Simulation summary

Compound	Space group	Method	Shear sound speed (polycrystalline) [km/s]	ΘD (elastic) [K]
Br2 Cd1 Cl2 I2 Ir1 Rb1	P1	PET-MAD-S 1.6 (machine-learned potential)	1.137	116.3
Hf1 La2 O7 Zr1	Cm	MACE-MPA-0 (machine-learned potential)	2.114	268.5